Task: estimate the SevenNet-l3i5 (machine-learned potential) result for Zn2AlBiO6 (space group R3).
Answer: unit cell volume (hexagonal axes, Z = 3) 334.6 Å³

Q: What does r2SCAN+D3(BJ) give for SiBiS3 (space group P-31m)?
A: The cell volume V is 244.1 Å³, the number of atoms in the cell is 10 and the volume per atom is 24.41 Å³.